Calculated properties

We ran GGA-PBEsol on In3AlN4 [#6] and found that its volume of the conventional unit cell is 112.3 Å³ and its number of formula units Z is 1.

We ran HSE06 on AuCuAl [#40] and found that its conventional cell volume (Z = 4) is 174.3 Å³.

We ran MACE-MPA-0 (machine-learned potential) on CaHfCd4Sb4 [#10] (remark: doubtful: it relaxed to a cell whose proportions differ from the given one's by over 8%) and found that its unit cell volume is 276.8 Å³ and its number of formula units Z is 1.

We ran HSE06 on BiThGeTaO8 [#82] and found that its unit cell volume is 311.5 Å³ and its number of atoms in the cell is 24.

When YLuSc2O6 [#164] is calculated with MACE-MPA-0 (machine-learned potential), the unit-cell volume (10 atoms) is 135.1 Å³.

When MnS2 (manganese disulphide) [#12] is calculated with r²SCAN+rVV10, the volume of the unit cell (6 atoms) is 110.9 Å³.

When MgIn2Te2I2 [#156] is calculated with r²SCAN+rVV10, the cell volume is 248.2 Å³ and the number of atoms in the cell is 7.

When CsRbSnI4Br2 [I-4m2] is calculated with GGA-PBEsol, the unit cell volume is 719.2 Å³ and the number of atoms in the cell is 18.